First-principles data

formula  space group  method  result
BaGdAuS3  Cmcm, orthorhombic  HSE  calculated band gap 2.46 eV
ZnV2O6  P-1  r²SCAN  electrons per atom (filled shells, Zn 3d) 9.9; band centre from the valence band top (filled shells, Zn 3d) -4.21 eV; electrons per atom (filled shells, V 3d) 2.9; band centre from the valence band top (filled shells, V 3d) -3.37 eV; electrons per atom (filled shells, O 2p) 4.8; band centre from the valence band top (filled shells, O 2p) -2.60 eV